{"formula": "Li4Sn", "sg": "I4/m", "xc": "r2SCAN+rVV10, harmonic", "upper bound over lower bound of the lowest forbidden phonon frequency range (DFT-r2SCAN, 1 if there is none)": 1.22, "zero-point energy EZP from r2SCAN phonons [meV/atom]": 45.2, "vibrational entropy S_vib at 298 K (r2SCAN) [J/(mol K)]": 133.0}
{"formula": "ZrTa2N", "sg": "P4/nmm", "xc": "r2SCAN, harmonic", "upper bound over lower bound of the lowest forbidden phonon frequency range (DFT-r2SCAN, 1 if there is none)": 1.91, "zero-point energy EZP from r2SCAN phonons [meV/atom]": 43.7, "vibrational entropy S_vib at 298 K (r2SCAN) [J/(mol K)]": 113.6}
{"formula": "KNa8V3O3S9", "sg": "Cmc21", "xc": "r2SCAN, harmonic", "upper bound over lower bound of the lowest forbidden phonon frequency range (DFT-r2SCAN, 1 if there is none)": 1.26, "zero-point energy EZP from r2SCAN phonons [meV/atom]": 42.8, "vibrational entropy S_vib at 298 K (r2SCAN) [J/(mol K)]": 737}
{"formula": "Ti16Ru15Sb", "sg": "Fm-3m", "xc": "r2SCAN, harmonic", "upper bound over lower bound of the lowest forbidden phonon frequency range (DFT-r2SCAN, 1 if there is none)": 1, "zero-point energy EZP from r2SCAN phonons [meV/atom]": 39.3, "vibrational entropy S_vib at 298 K (r2SCAN) [J/(mol K)]": 858}